At the r²SCAN level, Ge<sub>3</sub>Ir<sub>4</sub>La<sub>2</sub>Pd in P-4m2, no. 115 shows a volume of 18.8 Å³/atom.
According to r²SCAN, a (110)-oriented ordered CdSn<sub>0.5</sub>Si<sub>0.5</sub>P<sub>2</sub> surface in I-4, no. 82 (CdSiP<sub>2</sub> termination above P, from the bulk band edges) has a surface electron affinity of 4.07 eV.
According to r²SCAN with spin–orbit coupling, p-type carriers in CsO<sub>8</sub>P<sub>2</sub>Sb in P-3, no. 147 has a highest power factor over relaxation time (300 K) of 15 ×10¹⁰ W/(m K² s) and a highest power factor over relaxation time (600 K) of 17 ×10¹⁰ W/(m K² s).
According to HSE06, C10H14N4S2 in P21/c has a calculated band gap of 4.27 eV.
According to r²SCAN, AlDyNi in P-62m, no. 189 has a mean Bader charge (Dy) of 1.40 e, a mean Bader charge (Ni) of -2.00 e and a mean Bader charge (Al) of 0.60 e.
At the r²SCAN level, TiFe4Co2Al2Si3 in P-3m1 shows a bulk modulus of 242 GPa.
According to r²SCAN, F<sub>8</sub>Rb<sub>3</sub>Zr in I-42m, no. 121 has a nearest neighbours (Zr–F) of 2.07 Å and a nearest neighbours (Rb–F) of 2.77 Å.
At the r²SCAN level, CuGeHf in I4/mmm, no. 139 shows a magnetic moment of 0.00 μB/atom.
At the PBEsol level, MgHf2C in R-3m shows a lowest optical phonon at the zone centre (negative if imaginary) of 123.9 cm⁻¹, a resistivity from phonons at 300 K (in the basal plane) of 21.07 μΩ cm, a resistivity from phonons at 300 K (along c) of 43.53 μΩ cm, an electron-phonon coupling constant λ of 0.289 and an electrons' mean free path at 300 K of 9.388 nm.
According to r²SCAN, Ag<sub>3</sub>CrFO<sub>4</sub> in P-43m, no. 215 has an electron effective mass of 2.80 m_e.
At the r²SCAN+rVV10 with HSE06 band edges level, the Al self-interstitial in ordered In<sub>0.5</sub>Al<sub>0.5</sub>As in R3m, no. 160 (remark: further charges may be stable) shows a transition level above valence band (+3/+2) of 0.74 eV, a transition level below conduction band (+3/+2) of 0.65 eV, a transition level above valence band (+2/+1) of 1.06 eV, a transition level below conduction band (+2/+1) of 0.33 eV, a transition level above valence band (+1/0) of 1.37 eV and a transition level below conduction band (+1/0) of 0.01 eV.
At the vdW-DF3-opt2 level, substitutional Pb on the Li site in Cd<sub>2</sub>GaLiSe<sub>4</sub> in I-4, no. 82 (1 in every 4 substituted) (remark: doubtful: it includes the strain energy of another functional's geometry) shows a substitution energy of 3.00 eV.
According to r²SCAN with spin–orbit coupling, BiInS in C2/m, no. 12 (remark: The undoped crystal's own electrons and holes change the coefficient by 10 μV/K or more up to 10¹⁹ per cm³ at 600 K and up to 10¹⁹ at 900 K, and the second set's often at heavier doping and lower temperature too. Those values hang on the gap, and on giving electrons and holes the same relaxation time. r2SCAN usually makes a gap too narrow. HSE06 gives these bands a gap of 0.41 eV) has a undoped Seebeck coefficient (best conducting, 300 K) of 123 μV/K, a undoped Seebeck coefficient (best conducting, 600 K) of 111 μV/K, a undoped Seebeck coefficient (best conducting, 900 K) of 105 μV/K, a undoped Seebeck coefficient (second, 300 K) of -278 μV/K, a undoped Seebeck coefficient (second, 600 K) of -224 μV/K and a undoped Seebeck coefficient (second, 900 K) of -206 μV/K.
At the r²SCAN level, HgKO in C2/m, no. 12 shows a volume of 25.0 Å³/atom.
According to r²SCAN+rVV10, AlS<sub>2</sub>Tl in C2/c, no. 15 has a bulk over shear modulus of 3.25, a longitudinal sound speed of 3.36 km/s, a transverse sound speed of 1.57 km/s, a mean sound speed of 1.76 km/s, a Debye temperature of 181 K and a minimum lattice thermal conductivity of 0.43 W/(m K).
According to HSE06, MgNi2O3 in C2/m has a largest spin moment on one atom of 1.741 μB.
At the r²SCAN level, O<sub>7</sub>PSc<sub>3</sub> in R3m, no. 160 shows a bulk modulus of 127 GPa.
At the r²SCAN level, La<sub>2</sub>Ni<sub>3</sub>Si<sub>5</sub> in Ibam, no. 72 shows a permittivity at 633 nm (ε1) of 4.0 and a permittivity at 633 nm (ε2) of 19.
At the HSE06 level, RhSbSe<sub>3</sub> in Pnma, no. 62 shows a calculated least direct gap of 1.34 eV, a calculated band gap with spin-orbit coupling of 0.98 eV and a calculated least direct gap with spin-orbit coupling of 1.29 eV.
At the r²SCAN+rVV10 level, C49 ZrSi<sub>2</sub>(021) deposited on orthorhombic BaMgF<sub>4</sub>(010) (remark: this method failed a lab check: work of separation) shows a work of separation of 0.33 J/m².
According to r²SCAN, Gd<sub>2</sub>H<sub>2</sub>Sn in I4/mmm, no. 139 has a states at the Fermi level of 0.088 per eV per atom.
According to r²SCAN and HSE06, CuO<sub>7</sub>Rb<sub>4</sub>Si<sub>2</sub> in P-1, no. 2 has a highest polar longitudinal frequency of 1063 cm-1.
At the r²SCAN level, Ge<sub>4</sub>TaV in C2/m, no. 12 shows a shortest distance from Ge to its first shell of neighbours of 2.669 Å and a longest distance from Ge to its first shell of neighbours of 3.446 Å.
At the r²SCAN+rVV10 level, CoOSc<sub>2</sub> in R-3m, no. 166 (uniaxial [0001] strain of -3%, laterally clamped) shows a density of states within about 0.2 eV of the Fermi level of 0.638 states/eV per atom, a mean Fermi velocity of 3.318 10⁵ m/s, an energy relative to the unstrained cell of 10.11 meV/atom and a uniaxial stress, positive in tension of -8.341 GPa.